Formula	Symmetry	Theory	Mean distance from Cu to its 4 nearest neighbours [Å]	Mean distance from Ni to its 4 nearest neighbours [Å]
Cu1 Ni1 O7 V2	Cc, #9	DFT (r2SCAN)	1.938	1.975